formula  symmetry  system  functional  remark  result
CdZnSb4  No. 22  -  HSE06  -  calculated minimum direct band gap 0.58 eV
Zn2Sn2As3N  No. 5  -  r2SCAN  -  density of states at the Fermi energy 0.002 per eV per atom
Co4Ni3(017) surface  No. 71  Co4Ni3 termination above Co4Ni3  r2SCAN  -  surface energy γ 2.27 J/m²
C12H30N2O14  No. 2  -  r²SCAN + SOC  -  VB spin splitting 0.00 meV; valence-band spin-splitting constant 0.00 eV Å; spin-orbit-induced spin splitting in the conduction band 0.00 meV; SOC-induced spin-splitting parameter α (conduction band) 0.00 eV Å
C11H11ClN4O2  No. 9  -  r²SCAN+rVV10  -  me* (DOS) 6.5 m₀; conduction-band effective DOS at 300 K 4.2e+20 cm^-3; ΔE to next CB 0.00 eV; hole effective mass mp* 3.0 m₀; hole density-of-states effective mass 7.5 m₀; effective density of states at the valence band edge at 300 K 5.1e+20 cm^-3
La3Ir3Ga2  Cmcm  -  r2SCAN  -  average volume of lanthanum atoms by Bader partitioning 22.6 Å³; average volume of iridium atoms by Bader partitioning 26.6 Å³; average volume of gallium atoms by Bader partitioning 15.4 Å³
CaIn2P2  No. 166  at 300 K  r²SCAN+rVV10  -  lattice thermal conductivity (kL) 7.4 W m-1 K-1; monoisotopic lattice thermal conductivity 7.4 W m-1 K-1; phonon thermal conductivity for a grain size of 100 nm 3.8 W m-1 K-1; thermal diffusivity α (lattice only) 4.7 mm²/s; constant-volume volumetric heat capacity ρc_v 1.56 MJ/(m³ K); heat-capacity-weighted mean anharmonic linewidth relative to frequency (%) 1.5
Cs2Mg2S3  C2/m  -  HSE06  -  calculated minimum direct band gap 3.51 eV; calculated band gap in the presence of spin-orbit coupling 3.47 eV
Ca5Al6O14  Cmc21  electrons  HSE06 + SOC  -  thermopower S with 1e+18 carriers/cm³ at 300 K -387 μV K⁻¹; thermopower S with 1e+19 carriers/cm³ at 300 K -198 μV K⁻¹; thermopower S with 1e+20 carriers/cm³ at 300 K -60 μV K⁻¹
Cs3FeI3Br2F  No. 7  -  r²SCAN+U  -  volume per atom 40.5 A^3/atom
Sc3Pd4Ag  No. 166  -  r2SCAN  -  incompressibility 124 GPa
SrRuAl4  No. 51  -  r2SCAN  -  unscreened intraband plasma energy 4.08 eV; smallest principal Drude plasma energy ħω_p 2.32 eV; energy of the lowest plasmon mode 14.44 eV; solar-weighted absorptance of an optically thick sample 48 %; visible light transmittance of a 10 nm film 25 %; width of the photon-energy range with hyperbolic dispersion 0.00 eV
Mg2Ti3VS8  No. 8  -  r2SCAN  -  Ti 3d projected DOS at the Fermi level (states/eV per Ti atom) 0.66; V 3d projected DOS at the Fermi level (states/eV per V atom) 0.23; S 3p projected DOS at the Fermi level (states/eV per S atom) 0.045
CuGaOS(110) surface  No. 14  8.9 Å film  rMS-RPBEl  -  surface electron affinity 3.73 eV
RbBS2  No. 167  -  r²SCAN+rVV10  -  maximum phonon frequency 947 1/cm; mean vibrational frequency 301 1/cm; Debye temperature from the first moment of the phonon density of states 578 K; maximum phonon gap 305 1/cm; zero-point vibrational energy 56.0 meV per atom; specific isochoric heat capacity cv at T = 298 K 0.498 J g⁻¹ K⁻¹
Ta3RhPt2  No. 123  -  r2SCAN  -  maximum ρλ over the transport axes 12.9 ×10⁻¹⁶ Ω m²
ScZrNi2Al4  No. 38  -  r2SCAN  -  λep 0.17; percentage of the electron-phonon coupling constant λ from the three lowest branches 23 %; superconducting critical temperature Tc 0.00 K; anisotropic superconducting transition temperature 0.00 K; electronic heat capacity coefficient renormalised by electron-phonon coupling 5.7 mJ/(K² mol of formula units); total DOS at the Fermi level (both spins) 0.26 per eV per atom
Ca2Pt2ZnAl(011) surface  No. 72  Pt termination above Ca  r2SCAN  -  vacuum work function 3.51 eV
Li5YS4  No. 12  -  evGW0 from r²SCAN  -  minimum direct band gap (evGW0) 4.67 eV
Tl2HfSe3  No. 11  Br_Se defect, site 2e at 0.13 0.25 0.69  r²SCAN+rVV10 with HSE06 band edges  -  charge-state transition level (+1/0) referenced to the VBM 1.01 eV; donor ionization energy (+1/0) 0.01 eV
Hf4Co2Al5  No. 10  -  r2SCAN  -  calculated band gap in the presence of spin-orbit coupling 0.00 eV
Ca5Tl2Bi6  No. 55  -  r²SCAN+rVV10  -  G 20 GPa; Young's modulus E 51 GPa
NbAu4(001) surface  No. 139  10.2 Å film  rev-vdW-DF2  doubtful: it includes the strain energy of another functional's geometry  surface energy γ 1.12 J/m²
Sc3AuZn2  P-3m1  -  r2SCAN  -  R(450 nm) 41 %; R(550 nm) 44 %; R(633 nm) 47 %; R(650 nm) 48 %